First-principles data

Sc$_{2}$FeZn$_{4}$Ge$_{2}$ (scandium iron zinc germanide) in I4/mmm, spins alternating (101) planes | r2SCAN | ρ 6.029 g/cc | mean nearest-neighbour distance 2.600 angstrom
Ga2O in P21/c | r2SCAN | ρ 5.09 g/cc | energy above the convex hull of competing phases 52 meV per atom | crystal binding energy relative to isolated atoms 3.97 eV per atom | density of states at the Fermi level 0.07 per eV per atom [expt.: Ga2O (phase not stated): density 4.77 g/cm³]